Calculated properties

rutile (TiO2) was studied in PBEsol, where its volume of the conventional unit cell (6 atoms) equals 62.11 Å³.
LaCu2 in P6/mmm, #191 was studied in BEEF-vdW, where its volume of the conventional unit cell (3 atoms) equals 64.50 Å³ and its volume per atom equals 21.50 Å³.
RhCuAl2 in P4/mmm, #123 was studied in PBE, where its volume of the conventional unit cell equals 54.25 Å³ and its number of atoms in the cell equals 4.
K2AlF5 in P4/mmm was studied in HSE06, where its volume of the conventional unit cell equals 133.0 Å³ and its number of formula units Z equals 1.
Within r2SCAN+rVV10, C20H28Ag2N4O10S2 in P-1, #2 is found to have a volume of the conventional unit cell (Z = 1) of 629.6 Å³ and a volume per atom of 9.540 Å³.
Within HSE06, Ta3NbCo4Ge4 in P-43m, #215 is found to have a volume of the conventional unit cell (12 atoms) of 179.7 Å³.
Within PET-OMAD-S (machine-learned potential), La5Ag4Cd in P4/mmm, #123 is found to have a volume of the conventional unit cell (10 atoms) of 271.3 Å³.
RhSn2 in Fddd, #70 was studied in MACE-MPA-0 (machine-learned potential), where its volume of the conventional unit cell equals 977.3 Å³ and its number of atoms in the cell equals 48.
Within TPSS, IrGe in Pnma, #62 is found to have a volume of the conventional unit cell of 125.3 Å³ and a number of atoms in the cell of 8.
TiAuCu2 in Fm-3m, #225 was studied in EAM (force field), where its volume of the conventional unit cell (16 atoms) equals 233.3 Å³ and its volume per atom equals 14.58 Å³.
FrScSe2 in P6_3/mmc, #194 was studied in HSE06, where its volume of the conventional unit cell equals 239.6 Å³ and its number of formula units Z equals 2.
Pb2STe in R-3m, #166 was studied in PBEsol, where its volume of the conventional unit cell (hexagonal axes) equals 349.9 Å³, its number of formula units Z equals 3 and its volume per atom equals 29.16 Å³.
PdAuSn8 in C222, #21 was studied in PBEsol, where its volume of the conventional unit cell (20 atoms) equals 483.0 Å³.
Ta2Al3C4 in P6_3/mmc, #194 was studied in r2SCAN, where its volume of the conventional unit cell (Z = 2) equals 200.5 Å³.
Na2ScTiS4 in P2/m, #10 was studied in r2SCAN, where its volume of the conventional unit cell equals 153.8 Å³ and its number of formula units Z equals 1.
Sc6Bi2SbS3 in C2/m, #12 was studied in HSE06, where its volume of the conventional unit cell equals 516.0 Å³ and its number of atoms in the cell equals 24.